According to DFT (PBEsol), FePt2Ni (space group I-4m2) (remark: without LO-TO splitting) has a top optical phonon of 205 cm⁻¹. At the DFT (PBEsol) level, ZnHg2SSe2 (space group Cmc2_1) (remark: without LO-TO splitting) shows a top optical phonon of 305 cm⁻¹. At the r2SCAN meta-GGA level, HfMoCu (space group P4/nmm) (remark: without LO-TO splitting) shows a top optical phonon of 281 cm⁻¹. According to DFT (PBEsol), Ag2HgBr2I2 (space group P1) (remark: without LO-TO splitting) has a top optical phonon of 147 cm⁻¹.